Calculated properties

Calculations on ordered Ag₃In₀.₈Ga₀.₂ in P4/mmm with r²SCAN yield an average Bader volume of Ag of 18.2 Å3, an average Bader volume of In of 18.4 Å3 and an average Bader volume of Ga of 15.8 Å3.

With r²SCAN, we obtain for Ca3ScNi8 in R3m a Vzz at the Sc nucleus of -0.04 ×10²¹ V/m², a η of the EFG at Sc of 0.00, an absolute value of eQV_zz/h at the scandium nucleus of 0.236 MHz and a maximum scandium nuclear quadrupole resonance (NQR) frequency of 0.050 MHz.

With G0W0 with the Bethe-Salpeter equation (from r2SCAN), we obtain for NaScGeS4 in Pnma a calculated Eg^opt (G0W0+BSE) of 2.98 eV, a G0W0-BSE energy of the first direct exciton of 2.98 eV and a calculated excitonic binding energy entering the optical bandgap of 0.46 eV.

Calculations on Ra2CaTe3 in P-3m1 with r²SCAN yield a bandgap (r2SCAN, SOC not included) of 1.99 eV.